## hafnium oxide (HfO2) (Pca21, No. 29), yttrium–strontium defect pair (Y_{Hf}–Sr_{Hf})
HSE06 results
remark: shallow levels aren't counted
minimum stable defect charge q: -3 e

## C6H14N8O2 (C2/c, No. 15)
r2SCAN+rVV10 results
closest H–O contact distance: 0.98 Å
closest H–N contact distance: 1.06 Å
closest C–H contact distance: 1.09 Å
first-neighbor distance r(N–N): 1.29 Å
closest C–N contact distance: 1.32 Å

## ScAsS (P4/nmm, No. 129)
r2SCAN results
wavelength of the reflectance dip: 410 nm
R at the reflectance dip: 40 %

## titanium manganese hydride (TiMnH4) (P4/mmm, No. 123)
r2SCAN results
calculated band gap: 0.00 eV

## cesium beryllium hydride (CsBe2H5) (P4132, No. 213)
r2SCAN results
E_form: -0.26 eV per atom

## Sm2O2S (P-3m1, No. 164)
LDA results
mean density of states in a window of roughly ±0.2 eV centred on EF: 3.235 states/eV per atom
spin polarisation near the Fermi level: 100 %
largest atomic spin magnetic moment: 5.109 Bohr magnetons

## amorphous Ta50Zr30La20 oxide
r2SCAN+rVV10 results
remark: a learned potential made the glass
dens.: 6.991 g/cm3
tensile modulus: 103.633 GPa
mean cation coordination number: 6.376
average bond length d_avg: 2.157 Å
formation energy per atom (E_form): -3.377 eV per atom

## TiAu2 intermetallic (P4/nmm, No. 129)
PBEsol results
c33: 226.4 GPa
c44: 84.40 GPa
intraband plasma frequency ωp (isotropic average): 4.135 eV
free-carrier plasma energy in the ab plane: 4.697 eV
unscreened plasma frequency along c: 2.678 eV
⟨ρλ⟩ (orientational average): 14.61 10⁻¹⁶ Ω m²

## sodium manganese zirconium selenide (Na4Mn3ZrSe8) (R-3m, No. 166)
HSE06 results
calculated band gap: 0.00 eV

## sodium gold oxide (Na3AuO3) (P42/mnm, No. 136)
r2SCAN results
average atomic basin volume of sodium from Bader analysis: 8.8 Å3
average atomic basin volume of gold from Bader analysis: 23.8 Å3
average atomic basin volume of oxygen from Bader analysis: 16.2 Å3

## DyCoGa5 intermetallic (P4/mmm, No. 123)
r2SCAN results
Im ε_inter at ħω = 3 eV: 23
Im ε_inter at ħω = 5 eV: 8.1

## GdFe3(BO3)4 (P3121, No. 152)
HSE06 results
largest sphere-integrated Gd moment magnitude: 6.90 Bohr magnetons
largest sphere-integrated Fe moment magnitude: 4.07 Bohr magnetons

## ordered In0.2Al0.8P (R3m, No. 160)
HSE06 results
softest optical mode frequency at q = 0 (negative if unstable): 55.83 cm-1

## PbSb2Te4 (R-3m), (10-110) surface, ending in Te over Sb
r2SCAN+rVV10 results
isotropic part of the surface stress tensor (positive for tension): 0.0 N/m

## Ru2WGa (Fm-3m)
r2SCAN results
number of 4p electrons per gallium atom in filled states: 2.3
occupied Ga 4p band center relative to the Fermi level: -4.94 eV

## Y5O4F7 (Aea2, No. 41)
r2SCAN+SOC results
spin splitting of the valence band: 0.00 meV
conduction-band spin splitting Δc: 0.00 meV